{"formula": "antifluorite sodium sulphide", "case": "Na vacancy (VNa), under the most favorable growth conditions for the defect", "xc": "r²SCAN with HSE06 band edges", "remark": "further charges may be stable", "formation energy in the 0 charge state with the Fermi level at the valence band maximum [eV]": 1.07, "formation energy in the -1 charge state with the Fermi level at the valence band maximum [eV]": 2.37}
{"formula": "Mg2VPd9", "sg": "P4/mmm", "xc": "r²SCAN", "largest magnetic moment from the spin density integrated over an atomic sphere [μB]": 1.58}
{"formula": "Mn3(P2O7)2", "sg": "P1", "xc": "HSE06", "maximum absolute local magnetic moment on Mn (atomic-sphere integration) [μB]": 4.12}
{"formula": "Fr3CoBr5", "sg": "I4/mcm", "xc": "HSE06", "calculated direct band gap [eV]": 4.11, "calculated SOC-corrected band gap [eV]": 3.89}
{"formula": "VMn2CoIr2Ga2", "sg": "P-4m2", "xc": "r²SCAN", "unsigned quadrupole coupling constant (QCC) of Mn [MHz]": 3.51, "highest Mn NQR frequency [MHz]": 0.936, "cobalt electric field gradient (Vzz) [×10²¹ V/m²]": 0.39, "electric field gradient asymmetry η at the cobalt nucleus": 0.00, "unsigned quadrupole coupling constant (QCC) of Co [MHz]": 3.93, "highest Co NQR frequency [MHz]": 0.841}
{"formula": "Ca2(O2)F5", "sg": "Cmmm", "xc": "r²SCAN", "E_above_hull [meV per atom]": 118, "cohesion energy [eV/atom]": 4.31, "ρ_calc [g/cm3]": 2.47}
{"formula": "thorium sesquisulfide", "sg": "Pnma", "xc": "r²SCAN", "remark": "the magnetic order is undecided", "total magnetic moment per atom [μB per atom]": 0.06}
{"formula": "La3TiO6", "sg": "P1", "xc": "r²SCAN+U", "atomic volume [Å³ per atom]": 14.4}
{"formula": "Y2Rh3PdGa4", "sg": "P-4m2", "xc": "r²SCAN", "density of states at the Fermi energy [per eV per atom]": 0.49}
{"formula": "CsSbP2O7", "sg": "C2", "xc": "r²SCAN", "calculated band gap Eg [eV]": 4.79}
{"formula": "CaMg40Zn7N32", "sg": "Imm2", "xc": "r²SCANh", "total magnetic moment per atom [μB per atom]": 0.00}
{"formula": "AgZnGaTe3", "sg": "Cm", "case": "Zn vacancy (VZn)", "xc": "r²SCAN+rVV10 with HSE06 band edges", "remark": "further charges may be stable", "no. of unpaired e⁻ (charge -1)": 1, "no. of unpaired e⁻ (charge -2)": 0.00}
{"formula": "La2Pd4InSn3", "sg": "P-4m2", "xc": "r²SCAN", "reflectivity (450 nm) [%]": 30, "reflectivity (550 nm) [%]": 52, "reflectivity (633 nm) [%]": 57, "reflectivity (650 nm) [%]": 57}
{"formula": "Hf2Pt2GaSb", "sg": "I-42d", "xc": "r²SCAN+SOC", "remark": "The undoped crystal's own electrons and holes change the coefficient by 10 μV/K or more up to 10¹⁸ per cm³ at 900 K, and the second set's often at heavier doping and lower temperature too. Those values hang on the gap, and on giving electrons and holes the same relaxation time. HSE06 gives these bands a gap of 1.20 eV", "600 K intrinsic carrier concentration [cm⁻³]": 8.3e+15, "900 K intrinsic carrier concentration [cm⁻³]": 4.4e+17}
{"formula": "MnNi2Pt9", "sg": "P4/mmm", "xc": "r²SCAN", "SOC-corrected cohesive energy [eV/atom]": 5.10}
{"formula": "Y4HfN5(1 0 1) surface", "sg": "C2/m", "xc": "r²SCAN", "electron work function [eV]": 1.78}
{"formula": "ScNi2Al", "sg": "P63/mmc", "xc": "HSE06", "enthalpy of formation [eV/atom]": -0.63}
{"formula": "cubic Ca2Sn", "sg": "Fm-3m", "case": "electrons", "xc": "HSE06+SOC", "thermoelectric power (TEP) at 600 K with doping of 1e+18 per cubic centimetre [μV/K]": -560, "thermoelectric power (TEP) at 600 K with doping of 1e+19 per cubic centimetre [μV/K]": -364, "thermoelectric power (TEP) at 600 K with doping of 1e+20 per cubic centimetre [μV/K]": -180, "thermoelectric power (TEP) at 600 K with doping of 1e+21 per cubic centimetre [μV/K]": -60}
{"formula": "Zr2TeS3", "sg": "C2/m", "xc": "r²SCAN+SOC", "r2SCAN band gap with spin-orbit coupling [eV]": 0.10}
{"formula": "C16H17ClN4OS", "sg": "P-1", "xc": "r²SCAN+rVV10", "unsigned quadrupole coupling constant (QCC) of S [MHz]": 39.2, "highest S NQR frequency [MHz]": 21.6, "chlorine electric field gradient (Vzz) [×10²¹ V/m²]": 34.7, "electric field gradient asymmetry η at the chlorine nucleus": 0.14, "unsigned quadrupole coupling constant (QCC) of Cl [MHz]": 68.6, "highest Cl NQR frequency [MHz]": 34.4}
{"formula": "SrCaNi2Sn2Ge4", "sg": "Aem2", "case": "2 + 2 superlattice", "xc": "PET-OMat-S (machine-learned potential)", "enthalpy of formation [eV/atom]": -0.40}
{"formula": "LiTaO2", "sg": "P63/mmc", "xc": "r²SCAN", "frequency of the most intense Raman mode [cm-1]": 422, "percentage of the total Raman spectral area in the strongest line": 74, "absolute Raman scattering efficiency of the strongest line [×10⁻⁹ per cm per sr]": 1000, "total Raman scattering efficiency S [×10⁻⁹ per cm per sr]": 1400, "average high-frequency dielectric constant ε∞": 7.37}
{"formula": "NbRh(1 0 0) surface", "sg": "P4/mmm", "case": "top layer Rh, then Nb and, on the other side, top layer Nb, then Rh", "xc": "r²SCAN", "γ_avg [J/m^2]": 2.60, "isotropic part of the mean tensile surface stress [N/m]": 1.5}
{"formula": "C4H14CoN2O6P2", "sg": "C2/c", "xc": "r²SCAN+rVV10", "unsigned quadrupole coupling constant (QCC) of Co [MHz]": 12.9, "highest Co NQR frequency [MHz]": 2.70, "phosphorus electric field gradient (Vzz) [×10²¹ V/m²]": 0.49, "electric field gradient asymmetry η at the phosphorus nucleus": 0.87}